| Crystal | Symmetry | Method | Result |
|---|---|---|---|
| AgGaClBr3 | P1 | PBEsol | volume 31.2 Å³ per atom |
| HfTaAl | P63/mmc | BEEF-vdW | bulk modulus 146 GPa |